CaZnSiO4 [Cmcm] / r²SCAN shifted to the HSE06 gap / n(0): 1.73 / ε<sub>inf</sub>: 2.98 / refractive index at a wavelength of 589 nm: 1.75 / long-wavelength birefringence: 0.041 / Δn at 589 nm: 0.043 / Abbe no.: 55
cobalt iodide, two-dimensional crystal, on the lattice of CdI2 / r2SCAN meta-GGA (remark: doubtful) / conduction-band effective mass: 7.53 m_e
Y<sub>3</sub>Ni<sub>2</sub>Ga<sub>7</sub> [No. 65] / r2SCAN meta-GGA / T<sub>c</sub> using a Morel–Anderson pseudopotential μ* of 0.10: 1.6 K / T<sub>c</sub> using a Morel–Anderson pseudopotential μ* of 0.16: 0.46 K
Hf2Al2NbN5 [R-3m] / DFT (PBEsol) / ΔH<sub>f</sub>: -1.43 eV/atom
SrPd3Si [P4/nmm] / r2SCAN meta-GGA / closest Pd–Si contact distance: 2.31 Å / closest Sr–Pd contact distance: 3.11 Å
SrRu<sub>2</sub>O<sub>6</sub> [No. 193] / r2SCAN meta-GGA / one-dimensional rms displacement of Sr atoms at 0 K: 0.042 Å / one-dimensional rms displacement of Ru atoms at 0 K: 0.033 Å / one-dimensional rms displacement of O atoms at 0 K: 0.057 Å
GaPSe<sub>4</sub> [No. 112] / HSEsol+SOC / calculated E<sub>g</sub> (direct): 2.679 eV
Y<sub>4</sub>Pt<sub>3</sub>Zn [No. 25] / r2SCAN meta-GGA / single-crystal elastic constant C11: 118 GPa / single-crystal elastic constant C12: 79.8 GPa / single-crystal elastic constant C13: 71.9 GPa / single-crystal elastic constant C22: 134 GPa / single-crystal elastic constant C23: 87.1 GPa / single-crystal elastic constant C33: 142 GPa